Calculated properties

LaZn₄Ga₂ (space group Cmmm) by DFT (r2SCAN) → elastic constant C11 138 GPa, elastic constant C12 66.8 GPa, elastic constant C13 38.9 GPa, elastic constant C22 109 GPa, elastic constant C23 63.2 GPa, elastic constant C33 141 GPa
La₂Mg₄NiIr (space group Amm2) by DFT (r2SCAN) → elastic constant C44 16.6 GPa, elastic constant C55 35.1 GPa, elastic constant C66 53.7 GPa
MgAl₂Se₄ (space group I4̄) by r2SCAN+rVV10 and r2SCAN → elastic constant C16 1.9 GPa
Ca₂LaZn₂Ga₂ (space group R3̄m) by DFT (r2SCAN) → elastic constant C11 109 GPa, elastic constant C12 16.1 GPa, elastic constant C13 20.5 GPa, elastic constant C33 21.5 GPa, elastic constant C44 25.1 GPa, elastic constant C14 5.7 GPa
La₄IrS₃ (space group I4/mmm) by r2SCAN+rVV10 → elastic constant C11 113 GPa, elastic constant C12 28.5 GPa, elastic constant C13 52.4 GPa, elastic constant C33 175 GPa, elastic constant C44 26.7 GPa, elastic constant C66 29.3 GPa
AuInS₂ (space group Ibam) by r2SCAN+rVV10 → elastic constant C11 65.6 GPa, elastic constant C12 26.6 GPa, elastic constant C13 18.9 GPa, elastic constant C22 32.9 GPa, elastic constant C23 8.9 GPa, elastic constant C33 81.3 GPa
Na₆Fe₂(CO₃)₄(SO₄) (space group Fddd) by r2SCAN+U → elastic constant C11 113 GPa, elastic constant C12 43.4 GPa, elastic constant C13 41.2 GPa, elastic constant C22 98.6 GPa, elastic constant C23 40.6 GPa, elastic constant C33 98.5 GPa
Sr₃In(BO₃)₃ (space group R3̄) by DFT (r2SCAN) → elastic constant C15 10.9 GPa
ordered Zr₀.₇₅Ti₀.₂₅Sb (space group R3) by DFT (r2SCAN) → elastic constant C11 188 GPa, elastic constant C12 68.7 GPa, elastic constant C13 74.6 GPa, elastic constant C33 170 GPa, elastic constant C44 66.4 GPa, elastic constant C14 13.0 GPa
La₅Sn₃ (space group I4/mcm) by DFT (r2SCAN) → elastic constant C11 92.1 GPa, elastic constant C12 38.2 GPa, elastic constant C13 25.8 GPa, elastic constant C33 59.1 GPa, elastic constant C44 9.8 GPa, elastic constant C66 28.1 GPa
Zr₅O₂N₅ (space group C2/m) by DFT (r2SCAN) → elastic constant C11 461 GPa, elastic constant C12 126 GPa, elastic constant C13 158 GPa, elastic constant C22 530 GPa, elastic constant C23 121 GPa, elastic constant C33 370 GPa
Cu₂AlBS₄ (space group I4̄) by DFT (r2SCAN) → elastic constant C11 144 GPa, elastic constant C12 77.0 GPa, elastic constant C13 83.8 GPa, elastic constant C33 155 GPa, elastic constant C44 64.8 GPa, elastic constant C66 67.2 GPa
Ca6SeS5 (space group C2/m) by DFT (r2SCAN) → elastic constant C46 9.2 GPa
Cu2FeSbO6 (space group P1) by r2SCAN+U → elastic constant C24 -13.3 GPa, elastic constant C25 4.0 GPa, elastic constant C26 2.7 GPa, elastic constant C34 -28.3 GPa, elastic constant C35 7.1 GPa, elastic constant C36 5.3 GPa
BiNiCrO₅ (space group P1̄) by r2SCAN+U → elastic constant C24 6.3 GPa, elastic constant C25 1.7 GPa, elastic constant C26 -4.0 GPa, elastic constant C34 3.0 GPa, elastic constant C35 -17.2 GPa, elastic constant C36 13.7 GPa
Sc4AgAl12 (space group Im-3m) by DFT (r2SCAN) → elastic constant C11 170 GPa, elastic constant C12 52.2 GPa, elastic constant C44 55.6 GPa
LiTaO₂ (space group P6₃/mmc) by DFT (r2SCAN) → elastic constant C11 491 GPa, elastic constant C12 124 GPa, elastic constant C13 44.5 GPa, elastic constant C33 267 GPa, elastic constant C44 66.8 GPa
C8H2O4Cl4 (space group P21/c) by r2SCAN+rVV10 → elastic constant C44 23.5 GPa, elastic constant C55 9.3 GPa, elastic constant C66 12.1 GPa, elastic constant C15 2.7 GPa, elastic constant C25 -5.1 GPa, elastic constant C35 3.0 GPa
TaFe4Pt (space group F-43m) by DFT (r2SCAN) → elastic constant C11 321 GPa, elastic constant C12 163 GPa, elastic constant C44 129 GPa
Sr₃Y₃MgS₈ (space group R3̄m) by r2SCAN+rVV10 → elastic constant C11 120 GPa, elastic constant C12 36.0 GPa, elastic constant C13 45.3 GPa, elastic constant C33 107 GPa, elastic constant C44 51.4 GPa, elastic constant C14 -18.2 GPa
La₈Sn₅As (space group I4̄) by DFT (r2SCAN) → elastic constant C11 98.5 GPa, elastic constant C12 30.1 GPa, elastic constant C13 26.2 GPa, elastic constant C33 86.3 GPa, elastic constant C44 21.8 GPa, elastic constant C66 25.2 GPa
MnPd2Pt8 (space group C2/m) by DFT (r2SCAN) → elastic constant C46 -2.9 GPa
MnCoPtAl (space group F4̄3m) by DFT (r2SCAN) → elastic constant C11 254 GPa, elastic constant C12 153 GPa, elastic constant C44 129 GPa
GdScS₃ (space group Pnma) by DFT (r2SCAN) → elastic constant C44 23.5 GPa, elastic constant C55 48.2 GPa, elastic constant C66 49.0 GPa
YbAuAl (space group Pnma) by DFT (r2SCAN) → elastic constant C11 132 GPa, elastic constant C12 50.3 GPa, elastic constant C13 63.0 GPa, elastic constant C22 151 GPa, elastic constant C23 72.9 GPa, elastic constant C33 122 GPa
BaPd₄Ge₄ (space group I4/m) by DFT (r2SCAN) → elastic constant C16 -15.6 GPa
AgCd₂GaSe₂S₂ (space group Cm) by r2SCAN+rVV10 → elastic constant C11 75.0 GPa, elastic constant C12 35.2 GPa, elastic constant C13 43.7 GPa, elastic constant C22 73.8 GPa, elastic constant C23 44.9 GPa, elastic constant C33 77.0 GPa
Th(C2O4)2·2H2O (space group C2/c) by r2SCAN+rVV10 → elastic constant C11 35.2 GPa, elastic constant C12 18.9 GPa, elastic constant C13 21.7 GPa, elastic constant C22 85.3 GPa, elastic constant C23 88.6 GPa, elastic constant C33 119 GPa
Cr8O21 (space group P-1) by r2SCAN+U → elastic constant C11 69.1 GPa, elastic constant C12 21.1 GPa, elastic constant C13 18.6 GPa, elastic constant C22 118 GPa, elastic constant C23 6.9 GPa, elastic constant C33 30.8 GPa
Ba₃MgIrO₆ (space group R3̄c) by DFT (r2SCAN) → elastic constant C11 183 GPa, elastic constant C12 87.7 GPa, elastic constant C13 55.1 GPa, elastic constant C33 216 GPa, elastic constant C44 38.4 GPa, elastic constant C14 1.8 GPa
Mg3HgSe4 (space group P-43m) by r2SCAN+rVV10 and r2SCAN → elastic constant C11 62.9 GPa, elastic constant C12 45.4 GPa, elastic constant C44 23.4 GPa
RbZnBP₂O₈ (space group P1̄) by DFT (r2SCAN) → elastic constant C11 72.8 GPa, elastic constant C12 21.1 GPa, elastic constant C13 15.5 GPa, elastic constant C22 53.0 GPa, elastic constant C23 22.2 GPa, elastic constant C33 75.5 GPa